Computed values

DFT (r2SCAN) gives wurtzite-derived Mg₂SbN₃ a Kurtz–Perry effective second-harmonic generation coefficient dKP of 2.84 pm/V, a largest nonlinear optical coefficient d with fundamental and second harmonic polarised in the same direction of 4.81 pm/V and a Miller δ of 0.045 pm/V.
DFT (r2SCAN) gives Nb3 O24 P6 Sb1 in R3 a Kurtz–Perry effective second-harmonic generation coefficient dKP of 4.06 pm/V, a largest nonlinear optical coefficient d with fundamental and second harmonic polarised in the same direction of 5.87 pm/V and a Miller δ of 0.250 pm/V.
DFT (r2SCAN) gives AgAu2PS4 in I222 a Kurtz–Perry effective second-harmonic generation coefficient dKP of 16.8 pm/V, a largest nonlinear optical coefficient d with fundamental and second harmonic polarised in the same direction of 23.0 pm/V and a Miller δ of 0.084 pm/V.